First-principles data

CsPbI3 (space group P4/mbm) by PET-MAD-S 1.6 (machine-learned potential) => unit cell volume 492.2 Å³, number of atoms in the cell 10, volume per atom 49.22 Å³
ZnCdSe$_{2}$ (space group P$\bar{4}$m2) by r²SCAN => unit cell volume 102.7 Å³, number of formula units Z 1, volume per atom 25.66 Å³
TaC (space group I4/mmm) by PET-OMAD-S (machine-learned potential) => unit cell volume (4 atoms) 43.76 Å³
MgPo (space group F$\bar{4}$3m) by OFR2 => unit cell volume 286.4 Å³, number of atoms in the cell 8
Ga$_{2}$Se$_{5}$ (space group I4/m) by r2SCAN+D4 => unit cell volume 343.1 Å³, number of formula units Z 2, volume per atom 24.51 Å³
PrAl2Si2 (space group P-3m1) by r²SCAN => unit cell volume 106.6 Å³, number of formula units Z 1
B3P2Bi (space group P3m1) by PET-OMAD-S (machine-learned potential) => unit cell volume (12 atoms) 170.2 Å³
Ag$_{2}$CdGeTe$_{4}$ (space group I$\bar{4}$2m) by GGA-PBEsol => unit cell volume 499.5 Å³, number of formula units Z 2
HgZn3S2Se2 (space group Amm2) by r²SCAN => unit cell volume 362.2 Å³, number of atoms in the cell 16
Sr$_{2}$AuAl (space group R3m) by AM05 => unit cell volume (hexagonal axes) 416.6 Å³, number of atoms in the cell 12
Ag2FeCuP2O8 (space group P-4) by r²SCAN => unit cell volume 187.1 Å³, number of formula units Z 1, volume per atom 13.36 Å³
α-Ti (space group P63/mmc) by GGA-PBEsol => unit cell volume 33.54 Å³, number of atoms in the cell 2